Calculated properties

With DFT (PBEsol), we obtain for tetragonal Y₄CuZn [P4/mmm] a unit cell volume (6 atoms) of 147.0 Å³ and a volume per atom of 24.51 Å³.

With MACE-MPA-0 (machine-learned potential), we obtain for rhombohedral BaIrCuZn [R3m] a unit cell volume (hexagonal axes, Z = 3) of 279.6 Å³ and a volume per atom of 23.30 Å³.